Ti5W in P-62m by r2SCAN → total spin magnetic moment with spin-orbit coupling 0.80 μB per formula unit
monoclinic Co3Se4O10Cl2 in C2/m, neutral vacancy on the selenium sublattice (V_Se), 38-atom cell by PBE0 → calculated gap between the highest occupied and lowest unoccupied levels 2.004 eV, net magnetic moment of the simulation cell (spin only) 20 μB, maximum site-projected spin moment 3.078 μB
monoclinic MnFe3Ga in P21/m by r2SCAN → V/N 12.6 Å³ per atom
double perovskite Sr2YIrO6 in P21/c by HSE06 → calculated minimum direct band gap 1.22 eV
Zn2SiTe4 in I-42m by HSE06+SOC → Seebeck tensor component Saa at 900 K without doping -14 μV K⁻¹, Seebeck coefficient along c at zero doping and T = 900 K 44 μV K⁻¹
amorphous gallium-germanium-silicon-sulfur (20 at.% Ga, 14 at.% Ge, 16 at.% Si and 50 at.% S) by r²SCAN+rVV10 (remark: a learned potential made the glass; its conductivities tend to be high) → Cahill–Pohl κ_min at 300 K 0.54 W/m·K, Cahill–Pohl κ_min(T → ∞) 0.57 W/m·K, longitudinal sound velocity vl 3.95 km/s, transverse sound velocity 2.25 km/s
orthorhombic Hf3CdC in Cmcm by r2SCAN → V/N 18.1 Å³ per atom
triclinic CdMgZn3O5 in P1, +2.4% uniaxial strain along [010] by r2SCAN → V/N 12.7 Å³ per atom
(110) cubic Zn2Ge3O8 surface in P4332, terminated by half a plane of Ge4O4 over 2 O by r2SCAN → outward relaxation of surface Ge atoms relative to the slab center -0.56 Å, outward relaxation of surface O atoms relative to the slab center -0.01 Å
Cs3Sr2PaO6 in C2/m by r2SCAN → n-type DOS effective mass 1.6 mₑ, effective density of states for electrons at T = 300 K 5.2e+19 per cm³, CB1–CB2 separation 0.40 eV, hole effective mass mp* 3.0 mₑ, mh* (DOS) 8.2 mₑ, effective density of states in the valence band at 300 K 5.9e+20 per cm³
hexagonal BaCu2Si in P63/mmc by r2SCAN → bulk elastic modulus 65 GPa
YAlGeO5 in Pbam, (010) surface, ending in 2 O over Y, from the bulk band edges by HSE06 → surface electron affinity (EA) 3.19 eV